Simulation summary

Compound & Space group & Case & Method & Remark & Result \\
\hline
SrSn2 & P-3m1, No. 164 & - & r2SCAN & - & minimum optical phonon frequency ω_min at the Γ point (imaginary modes negative) 98.06 cm⁻¹ \\
Li3MgHg2 & P-3m1, No. 164 & - & r2SCAN & - & mean Bader basin volume V_Bader of Li 3.9 Å³; mean Bader basin volume V_Bader of Mg 8.7 Å³; mean Bader basin volume V_Bader of Hg 44.5 Å³ \\
RbNiPaTe4 & P21/m & - & r2SCAN+rVV10 & - & total spin magnetization with SOC 0.13 μB per formula unit \\
CoRuP2 & P21/m, No. 11 & +0.5% uniaxial strain along [010] & r2SCAN & - & V/N 12.6 Å3/atom \\
Rb2CrNp2S6 & C2/m, No. 12 & - & r2SCAN+rVV10 & - & V/N 27.6 Å3/atom \\
SrCa7Mn6Ti2O23 & P1, No. 1 & - & HSE06 & - & computed single-spin-channel band gap 3.79 eV \\
CuTeSe3 & P-1 & - & r2SCAN+rVV10 & metallic, and in good metals electrons carry most of the heat & bulk modulus divided by modulus of rigidity 2.51; v_l 2.50 km/s; transverse speed of sound 1.28 km/s; average elastic wave velocity v_m 1.43 km/s; θ_D 142 K; minimum lattice thermal conductivity κ_min 0.31 W/m·K \\
TaRuP & F-43m & - & PET-MAD-S 1.6+D3(BJ) (machine-learned potential) & - & minimum optical phonon frequency ω_min at the Γ point (imaginary modes negative) 234.5 cm⁻¹ \\
CdSnSTe & Pmm2, No. 25 & - & r2SCAN & - & density 5.727 g/cm³; ⟨d_NN⟩ 2.733 Å; cell length a 4.333 Å; unit cell dimension b 5.588 Å; lattice parameter c 4.680 Å; avg. NN distance at the Sn site (4 neighbors) 2.900 Å \\
BaAu2GaSi & P4/nmm & - & r2SCAN & - & L* value 82; a* value -6; color parameter b* 12; CIELAB chroma C* 13 \\
(10-10) LaPd2Ga surface & P63/mmc, No. 194 & 11.4 Å film & HISS & - & computed VBM–CBM gap 0.00 eV \\
Zr2Pd5Pt5 & C2/m & - & r2SCAN & - & ε″ (interband, 3 eV) 19; ε″ (interband, 5 eV) 8.2 \\
Rb3NiO3 & P21/c, No. 14 & - & r2SCAN+U & the magnetic order is undecided & maximum local magnetic moment 1.84 Bohr magnetons; J_s 0.00 T; magnetic energy difference ΔE = E_other − E_FM (lowest-energy other order) -1 meV per magnetic atom \\
WMo2S2Te4 & P3m1, No. 156 & - & r2SCAN+D3(BJ) & - & cell length a 3.392 Å; lattice parameter c 21.04 Å; density 7.526 g/cm³; ⟨d_NN⟩ 2.618 Å; minimum first-shell coordination distance d_min of W 2.462 Å; largest W–ligand distance in the first coordination shell 2.464 Å \\
Cu(100)/ML InSe contact & - & - & r2SCAN+rVV10 & - & work of separation without relaxation 0.861 J/m²; interfacial separation d_int 2.283 Å; work function Φ of the contact 4.627 eV \\
Ga5O7(OH) & P63mc, No. 186 & p-type conduction & r2SCAN + SOC & - & maximum PF/τ at room temperature 12 ×10¹⁰ W/(m K² s); maximum PF/τ at 600 K 16 ×10¹⁰ W/(m K² s); maximum PF/τ at 900 K 16 ×10¹⁰ W/(m K² s) \\
Ag2CuTaTe4 & P-42m & at 600 K & r2SCAN+rVV10 & - & size of cubic forces relative to harmonic forces in per cent for classical thermal motion 29; four-phonon scattering as a percentage of all scattering of heat-carrying phonons 27; percentage contribution of tunneling to thermal conductivity 5 \\
Ca2AuAs2 & C2/m & - & r2SCAN & - & L* value 69; a* value 3; color parameter b* -4; CIELAB chroma C* 5 \\
LaMn2Ge2N & Cmmm, No. 65 & +1% biaxial strain in the (001) plane & PBEsol & - & magnetization M 0.00 μB per atom \\
LiPuF4 & I41/a, No. 88 & - & r2SCAN+U & - & ΔE_hull 47 meV/atom; density 6.84 g/cm³ \\
Hf3AlN & Cmcm & - & r2SCAN & - & enthalpy of formation -1.05 eV atom⁻¹ \\
CoSbTe2 & Immm, No. 71 & - & r2SCAN+rVV10 & - & maximum local magnetic moment 1.12 Bohr magnetons; J_s 0.12 T; abs(P(E_F)) 92 %; magnetic energy difference ΔE = E_other − E_FM (lowest-energy other order) 42 meV per magnetic atom \\
ordered TiRhSb0.5As0.5 & Pm, No. 6 & N-on-As substitution (NAs), site 1a at 0.25 0 0.24, in the growth that favours it most & r2SCAN with HSE06 band edges & - & defect formation energy of the +2 charge state for E_F at the valence band edge 6.09 eV; defect formation energy of the +1 charge state for E_F at the valence band edge 5.99 eV; defect formation energy of the 0 charge state for E_F at the valence band edge 5.83 eV; defect formation energy of the -1 charge state for E_F at the valence band edge 6.14 eV; defect formation energy of the -2 charge state for E_F at the valence band edge 6.93 eV; defect formation energy of the -3 charge state for E_F at the valence band edge 7.87 eV \\
CaAg3Au & I4mm, No. 107 & - & r2SCAN & - & absorption cross section per particle volume (C_abs/V) for a small sphere immersed in water, 400 to 700 nm 39 μm²/μm³; absorption cross section per particle volume (C_abs/V) for a small sphere immersed in water, 700 to 1350 nm 5.3 μm²/μm³ \\